Computed values

crystal	space group	functional	result
SSe2Zr	P21/m	r²SCAN with spin–orbit coupling	VB spin splitting 0.00 meV; coefficient α of the SOC-induced valence-band spin splitting 0.00 eV Å; CB spin splitting 0.00 meV; conduction band spin splitting parameter αc 0.00 eV Å
Na3AlAs2	Ibam	r²SCAN with spin–orbit coupling	VB spin splitting 0.00 meV; coefficient α of the SOC-induced valence-band spin splitting 0.00 eV Å; CB spin splitting 0.00 meV; conduction band spin splitting parameter αc 0.00 eV Å
NiO6Y2Zn	R-3	r²SCAN with spin–orbit coupling	VB spin splitting 0.00 meV; coefficient α of the SOC-induced valence-band spin splitting 0.00 eV Å; CB spin splitting 0.00 meV; conduction band spin splitting parameter αc 0.00 eV Å
AsFO	P21/c	r²SCAN with spin–orbit coupling	VB spin splitting 0.00 meV; coefficient α of the SOC-induced valence-band spin splitting 0.00 eV Å; CB spin splitting 0.00 meV; conduction band spin splitting parameter αc 0.00 eV Å
Rb2BiWO4(PO4)	Ibca	r²SCAN with spin–orbit coupling	VB spin splitting 0.00 meV; coefficient α of the SOC-induced valence-band spin splitting 0.00 eV Å; CB spin splitting 0.00 meV; conduction band spin splitting parameter αc 0.00 eV Å
AuCsS2	P4/mbm	r²SCAN with spin–orbit coupling	VB spin splitting 0.00 meV; coefficient α of the SOC-induced valence-band spin splitting 0.00 eV Å; CB spin splitting 0.00 meV; conduction band spin splitting parameter αc 0.00 eV Å
C14H10BrN3	Cc	r²SCAN with spin–orbit coupling	VB spin splitting 0.00 meV; CB spin splitting 0.00 meV
C12H10Cl2N2O2	P-1	r²SCAN with spin–orbit coupling	VB spin splitting 0.00 meV; coefficient α of the SOC-induced valence-band spin splitting 0.00 eV Å; CB spin splitting 0.00 meV; conduction band spin splitting parameter αc 0.00 eV Å
C16H10BrNO2	P-1	r²SCAN with spin–orbit coupling	VB spin splitting 0.00 meV; coefficient α of the SOC-induced valence-band spin splitting 0.00 eV Å; CB spin splitting 0.00 meV; conduction band spin splitting parameter αc 0.00 eV Å
Ac3N2Sb	Cmcm	r²SCAN with spin–orbit coupling	VB spin splitting 0.00 meV; coefficient α of the SOC-induced valence-band spin splitting 0.00 eV Å; CB spin splitting 0.00 meV; conduction band spin splitting parameter αc 0.00 eV Å
AuBiOTe	P4/nmm	r²SCAN with spin–orbit coupling	VB spin splitting 0.00 meV; coefficient α of the SOC-induced valence-band spin splitting 0.00 eV Å; CB spin splitting 0.00 meV; conduction band spin splitting parameter αc 0.00 eV Å
NaSb2F7·H2O	P21/c	r²SCAN with spin–orbit coupling	VB spin splitting 0.00 meV; coefficient α of the SOC-induced valence-band spin splitting 0.00 eV Å; CB spin splitting 0.00 meV; conduction band spin splitting parameter αc 0.00 eV Å